DFT results

At the PBEsol level, the (110) face of Sc2IrCo intermetallic (Fm-3m) (8.9-Å-thick slab) shows a WF of 4.1 eV. According to r2SCAN, niobium vanadium gallium carbide (Nb3VGa2C2) (P3m1) has a Drude plasma energy ħΩ_p of 3.65 eV, a root-mean-square Fermi velocity of 3.87 ×10⁵ m/s, a ρ·λ of 16.0 ×10⁻¹⁶ Ω m², an ωp,min of 2.08 eV, a largest principal plasma frequency of 4.22 eV and a resistivity scaling figure of merit ρλ for the best axis of 12.6 ×10⁻¹⁶ Ω m². At the r2SCAN level, Cd1 Cs2 Mo4 O16 Ti1 (P-1) shows a volumetric mass density of 3.78 g/cc, an energy above the convex hull of competing phases of 12 meV atom⁻¹ and a cohesive energy of 5.41 eV per atom. At the a dielectric-dependent hybrid + SOC level, the interface of AgTa0.25Nb0.75O3 with K0.5Na0.5NbO3 on a (001) K0.5Na0.5NbO3 substrate (remark: this method failed a lab check: barrier for electrons) shows a CBO (second layer − the first layer) of -0.026 eV.